First-principles data

With r2SCAN+rVV10, we obtain for Ba2MgUSe5 (Cmc21) a zz component of the Mg electric-field-gradient tensor in its principal axis system of 2.00 ×10²¹ V/m², an EFG asymmetry parameter η at the Mg site of 0.48, a Mg quadrupolar coupling constant C$_{Q}$ (absolute value) of 9.64 MHz and a highest-frequency Mg NQR line of 2.78 MHz. Calculations on Cl18 Nb6 Tl2 V1 (R$\bar{3}$, #148) with r2SCAN+U yield a zz component of the V electric-field-gradient tensor in its principal axis system of -0.147 ×10²¹ V/m², an EFG asymmetry parameter η at the V site of 0.00, a V quadrupolar coupling constant C$_{Q}$ (absolute value) of 0.185 MHz and a highest-frequency V NQR line of 0.040 MHz.